Simulation summary

| Formula | Symmetry | Method | Remark | Result |
|---|---|---|---|---|
| Bi2CdSe3Cl2 | C2/m | DFT-r2SCAN | - | unit cell volume (Z = 2) 436.2 Å³ |
| tetragonal ordered Sn0.25Si0.75 | P-4m2 | WC | - | cell volume (4 atoms) 92.96 Å³ |
| β-Mn2V2O7 | C2/m | r2SCAN+U+rVV10 | - | unit cell volume (Z = 2) 276.1 Å³ |
| WNi2 | C2/m | DFT-PBEsol | - | volume of the unit cell (12 atoms) 144.8 Å³; volume per atom 12.07 Å³ |
| tetragonal TaV4W5 | P4/mmm | optPBE-vdW | - | unit cell volume 152.1 Å³; number of atoms in the cell 10; volume per atom 15.21 Å³ |
| hexagonal VCrAlC | P-6m2 | DFT-r2SCAN | - | unit-cell volume 92.72 Å³; number of atoms in the cell 8 |
| triclinic GaTaO4 | P1 | DFT-r2SCAN | - | unit cell volume (Z = 4) 304.5 Å³; volume per atom 12.69 Å³ |
| C9H3Cl2NO2S | C2/c | rVV10 | - | cell volume (Z = 8) 1836 Å³ |
| tetragonal SrCaSbF2 | I4mm | DFT-r2SCAN | - | unit cell volume (Z = 2) 212.9 Å³ |
| monoclinic Mg2Rh2Ga3 | C2/m | SevenNet-l3i5 (machine-learned potential) | doubtful: it relaxed to a cell whose proportions differ from the given one's by over 8% | cell volume (14 atoms) 240.1 Å³ |
| cubic GaB3P4 | P-43m | DFT (LDA) | - | unit-cell volume 106.0 Å³; number of formula units Z 1 |
| trigonal In2B4As3Bi3 | P3m1 | DFT-HSE06 | - | volume of the conventional unit cell 260.8 Å³; number of formula units Z 1; volume per atom 21.73 Å³ |
| cubic WCr2 | Fd-3m | DFT-PBEsol | - | cell volume V (Z = 8) 305.2 Å³; volume per atom 12.72 Å³ |
| orthorhombic Mo3GaB3 | Imm2 | SevenNet-0 (machine-learned potential) | - | volume of the unit cell 162.2 Å³; number of formula units Z 2 |
| ZrTi3C2S2 | P3m1 | revTPSS | - | unit cell volume 104.8 Å³; number of formula units Z 1 |
| hexagonal BaNbS3 | P63/mmc | r2SCAN+rVV10 | - | unit cell volume (10 atoms) 232.5 Å³ |
| cubic double perovskite Ba2MgWO6 | - | B3LYP | - | unit cell volume (40 atoms) 548.4 Å³ |
| HfMo2N2 | Immm | DFT-PBEsol | - | volume of the unit cell 117.6 Å³; number of atoms in the cell 10; volume per atom 11.76 Å³ |
| tetragonal YZn5Sb | P4/mmm | DFT-r2SCAN | - | unit-cell volume 140.2 Å³; number of formula units Z 1; volume per atom 20.04 Å³ |
| Li3VS4 | P-43m | r2SCAN+rVV10 | - | conventional cell volume (8 atoms) 202.3 Å³; volume per atom 25.29 Å³ |
| hexagonal Be3InPSb2 | P-6m2 | DFT-r2SCAN | - | conventional cell volume (7 atoms) 138.9 Å³ |
| AuCu3-type LaTl3 | - | DFT-PBE | - | cell volume V (4 atoms) 118.0 Å³; volume per atom 29.51 Å³ |
| cubic Cd3Nd | Fm-3m | PBEsol+U | not the ground state | cell volume (16 atoms) 386.8 Å³ |
| rhombohedral InGa2B2As5 | R3m | SCAN+rVV10 | - | cell volume V (hexagonal axes, Z = 3) 596.2 Å³ |